DFT results

- CoGaF5 (C2/c, #15): r²SCAN+U and HSE06 optical permittivity ε_opt 2.23, ionic contribution to the dielectric constant 9.11, refractive index 1.49, birefringence 0.017, R (below Eg) 0.039, electronic dipole polarizability 5.86 Å³ per formula unit
- Ag2SnTeS2 (Cmc21, #36): hybrid DFT (HSE06) optical permittivity ε_opt 7.54, refractive index 2.75, birefringence 0.176, R (below Eg) 0.217, electronic dipole polarizability 26.3 Å³ per formula unit
- Ti3Sn7O20 (Cmmm, #65): r²SCANh optical permittivity ε_opt 4.48, lowest Γ-point optical vibrational wavenumber 78 cm⁻¹, ω_max(Γ) with LO–TO splitting 792 cm⁻¹
- CaHfTeO6 (P-31c, #163): DFT (r2SCAN) optical permittivity ε_opt 3.48, ionic contribution to the dielectric constant 7.60, refractive index 1.87, birefringence 0.226, R (below Eg) 0.091, electronic dipole polarizability 13.2 Å³ per formula unit
- β-Rb2CO3 (Pnma, #62): hybrid DFT (HSE06) optical permittivity ε_opt 2.25, refractive index 1.50, birefringence 0.098, R (below Eg) 0.040, electronic dipole polarizability 7.81 Å³ per formula unit
- BaSb2O6 (P-31m, #162): DFT (r2SCAN) optical permittivity ε_opt 3.24, ionic contribution to the dielectric constant 6.08, refractive index 1.80, birefringence 0.132, R (below Eg) 0.081, electronic dipole polarizability 14.5 Å³ per formula unit
- BaSiAs2 (I-42d): r²SCAN and r²SCAN+rVV10 optical permittivity ε_opt 9.99, ionic contribution to the dielectric constant 5.78, refractive index 3.16, birefringence 0.327, R (below Eg) 0.270, electronic dipole polarizability 19.1 Å³ per formula unit
- Al2VO5 (Cmcm, #63): r²SCAN+U and HSE06 optical permittivity ε_opt 3.91, ionic contribution to the dielectric constant 13.3, refractive index 1.98, birefringence 0.115, R (below Eg) 0.108, electronic dipole polarizability 9.45 Å³ per formula unit
- β-Bi2Ti4O11: DFT (r2SCAN) (remark: has imaginary modes) optical permittivity ε_opt 6.17, refractive index 2.48, birefringence 0.198, R (below Eg) 0.181, electronic dipole polarizability 31.3 Å³ per formula unit, maximum polar-mode LO frequency ωLO 967 cm⁻¹
- Ca3MgO4 (Pmmm, #47): hybrid DFT (HSE06) optical permittivity ε_opt 3.33, refractive index 1.82, birefringence 0.004, R (below Eg) 0.085, electronic dipole polarizability 10.6 Å³ per formula unit
- Al5As3Se3 (Pmm2): hybrid DFT (HSE06) optical permittivity ε_opt 6.56, refractive index 2.56, birefringence 0.028, R (below Eg) 0.192, electronic dipole polarizability 41.1 Å³ per formula unit
- LiCuGe2Te3 (Cm, #8): hybrid DFT (HSE06) optical permittivity ε_opt 18.19, lowest Γ-point optical vibrational wavenumber 43 cm⁻¹, ω_max(Γ) with LO–TO splitting 370 cm⁻¹
- cubanite (CuFe2S3) (Pnma, #62): hybrid DFT (HSE06) optical permittivity ε_opt 10.5, refractive index 3.25, birefringence 0.390, R (below Eg) 0.280, electronic dipole polarizability 20.0 Å³ per formula unit
- stannite CuZn2InS4 (I-42m): DFT (r2SCAN) optical permittivity ε_opt 6.59, ionic contribution to the dielectric constant 2.99, refractive index 2.57, birefringence 0.028, R (below Eg) 0.193, electronic dipole polarizability 25.3 Å³ per formula unit
- MgHfWO6 (P42nm, #102): hybrid DFT (HSE06) optical permittivity ε_opt 4.41, refractive index 2.10, birefringence 0.074, R (below Eg) 0.126, electronic dipole polarizability 13.2 Å³ per formula unit
- Na2SrV4O12 (P4/nbm, #125): hybrid DFT (HSE06) optical permittivity ε_opt 3.14, refractive index 1.77, birefringence 0.131, R (below Eg) 0.078, electronic dipole polarizability 27.6 Å³ per formula unit
- cubic BAs (F-43m, #216): DFT (r2SCAN) optical permittivity ε_opt 9.30
- Na3OsH7 (P42/mnm): hybrid DFT (HSE06) optical permittivity ε_opt 3.08, refractive index 1.76, birefringence 0.014, R (below Eg) 0.075, electronic dipole polarizability 11.6 Å³ per formula unit
- SrTi4O8 (P-1, #2): hybrid DFT (HSE06) optical permittivity ε_opt 3.94, refractive index 1.98, birefringence 0.565, R (below Eg) 0.109, electronic dipole polarizability 22.0 Å³ per formula unit
- Sr2CaV2O8 (R-3m): DFT (r2SCAN) (remark: has imaginary modes) optical permittivity ε_opt 3.62, refractive index 1.90, birefringence 0.012, R (below Eg) 0.097, electronic dipole polarizability 19.9 Å³ per formula unit, maximum polar-mode LO frequency ωLO 1016 cm⁻¹
- Nb-1212 (Sr2GdCu2NbO8) (I4/mcm, #140): PBEsol+U, on the structure from r²SCAN+U optical permittivity ε_opt 6.50
- Ag4InF7 (P-1, #2): DFT (r2SCAN) optical permittivity ε_opt 3.48, ionic contribution to the dielectric constant 17.6, refractive index 1.86, birefringence 0.102, R (below Eg) 0.091, electronic dipole polarizability 18.7 Å³ per formula unit
- K3NO4 (Pnma, #62): DFT (r2SCAN) optical permittivity ε_opt 2.45, ionic contribution to the dielectric constant 4.43, refractive index 1.57, birefringence 0.006, R (below Eg) 0.049, electronic dipole polarizability 9.52 Å³ per formula unit
- Zr2TiPd4Sb4 (I-42m, #121): DFT (r2SCAN) optical permittivity ε_opt 18.4, ionic contribution to the dielectric constant 3.17, refractive index 4.29, birefringence 0.070, R (below Eg) 0.386, electronic dipole polarizability 50.0 Å³ per formula unit